First-principles data

ScNbGe(001) surface (space group I4/mmm), 7.4-Å-thick slab by PBEsol+DMFT => linear specific heat coefficient γ 3.753 mJ/(mol K²)
Fe7Al (space group Fm-3m) by DFT-r2SCAN => convex hull distance ΔE_hull 80 meV/atom, E_coh 4.55 eV atom⁻¹, density of states at the Fermi energy 0.61 per eV per atom, γ_bare 11.52 mJ/(mol K²), ρ 7.12 g/cm³